Within PBEsol+DMFT, HfMo6P4 (P-6m2) is found to have an electronic heat capacity coefficient γ of 18.36 mJ/(mol K²).
Pt4NiHg (P4/mmm) was studied in PBEsol+DMFT, where its electronic heat capacity coefficient γ equals 28.272 mJ/(mol K²).
Within PBEsol+DMFT, VIn3Ga (R-3m) is found to have an electronic heat capacity coefficient γ of 18.945 mJ/(mol K²).
Within PBEsol+DMFT, Sr4IrRu (P4/mmm) is found to have an electronic heat capacity coefficient γ of 12.456 mJ/(mol K²).
L10 CoNi (P4/mmm) (initial space group Cmmm) was studied in PBEsol+DMFT, where its electronic heat capacity coefficient γ equals 39.88 mJ/(mol K²).
Ca2PdNiAs4 (Pm) was studied in PBEsol+DMFT, where its electronic heat capacity coefficient γ equals 8.152 mJ/(mol K²).
CuCN2 (R-3m) (uniaxial [0001] strain of -1.5%) was studied in PBEsol+DMFT, where its electronic heat capacity coefficient γ equals 4.176 mJ/(mol K²).
HfZrTiTe6 (P3m1) was studied in PBEsol+DMFT, where its electronic heat capacity coefficient γ equals 7.632 mJ/(mol K²).